{"compound": "Mn2Si", "space_group": "P63/mmc", "method": "r2SCAN", "EFG Vzz (Si) [×10²¹ V/m²]": 2.49, "ηQ(Si)": 0.00}
{"compound": "Sr3Pt2Ge4", "space_group": "C2/m", "method": "r2SCAN", "CIELAB lightness L*": 73, "CIE 1976 a* coordinate": -5, "CIELAB b*": 3, "CIELAB chroma C*": 6}
{"compound": "LaMg11Ag", "space_group": "C2/m", "method": "r2SCAN", "elastic tensor component C44 [GPa]": 44.2, "elastic tensor component C55 [GPa]": 28.5, "elastic tensor component C66 [GPa]": 26.6, "elastic tensor component C15 [GPa]": 1.6, "elastic tensor component C25 [GPa]": -3.8, "elastic tensor component C35 [GPa]": 0.9}
{"compound": "ZnTiV(PO4)3", "space_group": "Cc", "method": "HSE06", "theoretical bandgap energy [eV]": 2.58}
{"compound": "Cu2HgSiSe4", "space_group": "Pmn21", "method": "r2SCAN", "⟨V_Bader⟩(Cu) [Å³]": 15.3, "⟨V_Bader⟩(Hg) [Å³]": 25.7, "⟨V_Bader⟩(Si) [Å³]": 9.4, "⟨V_Bader⟩(Se) [Å³]": 28.7}
{"compound": "La2YPd2AgIn3", "space_group": "Amm2", "method": "r2SCAN", "N_5d(EF) of La in states/(eV·La atom)": 0.77, "N_4f(EF) of La in states/(eV·La atom)": 0.094, "N_4d(EF) of Y in states/(eV·Y atom)": 0.70, "N_4d(EF) of Pd in states/(eV·Pd atom)": 0.13, "N_4d(EF) of Ag in states/(eV·Ag atom)": 0.053, "N_5s(EF) of In in states/(eV·In atom)": 0.033}
{"compound": "CmHBr2", "space_group": "P63/mmc", "system": "T/K = 600", "method": "r2SCAN+rVV10", "upper cut-off frequency enclosing 50% of the integrated spectral thermal conductivity κ(ω) [cm-1]": 48, "upper cut-off frequency enclosing 90% of the integrated spectral thermal conductivity κ(ω) [cm-1]": 97}
{"compound": "GaAl3O6", "space_group": "P-1", "system": "self-trapped hole polaron", "method": "r2SCAN", "polaron stabilization energy [eV]": 0.67, "level energy relative to the VBM (E − E_VBM) [eV]": 2.00, "distortion energy E_dist [eV]": 1.33}
{"compound": "Aurivillius Bi2NbO5F", "space_group": "Pca21", "method": "r2SCAN shifted to the HSE06 gap", "photon energy at which the direct absorption coefficient reaches 1 μm⁻¹ [eV]": 4.31, "theoretical absorption onset relative to the band gap [eV]": 0.67, "photon energy at which the direct absorption coefficient reaches 10 μm⁻¹ [eV]": 4.69, "589 nm absorption coefficient due to k-conserving transitions [per μm]": 0.00, "photovoltaic efficiency limit of a 0.5 μm film from direct optical transitions [%]": 0.1}
{"compound": "Cd7Se3Te4", "space_group": "R3m", "method": "r2SCAN", "atomic volume [Å³ per atom]": 32.4}
{"compound": "Ba2AuAs", "space_group": "Fm-3m", "method": "BEEF-vdW", "theoretical bandgap energy [eV]": 0.62}
{"compound": "LaNiRuSi2", "space_group": "I-4m2", "method": "r2SCAN", "magnitude of e²qQ/h at the Ni site [MHz]": 9.31, "highest NQR transition frequency for Ni [MHz]": 4.66, "EFG Vzz (Ru) [×10²¹ V/m²]": -5.55, "ηQ(Ru)": 0.00, "magnitude of e²qQ/h at the Ru site [MHz]": 61.7, "highest NQR transition frequency for Ru [MHz]": 18.5}